Within r²SCAN, TlTiWO5F (Ima2) is found to have an E_hull of 22 meV/atom, a cohesive energy per atom of 5.88 eV/atom, a ρ_calc of 6.52 g cm⁻³ and an energy of formation including the spin-orbit interaction of -2.541 eV/atom.

Bi2CdBaK2 (Pmc2_1, #26) was studied in r²SCAN+rVV10, where its E_hull equals 0.0 meV/atom, its cohesive energy per atom equals 2.46 eV/atom, its ρ_calc equals 5.59 g cm⁻³ and its energy of formation including the spin-orbit interaction equals -0.704 eV/atom.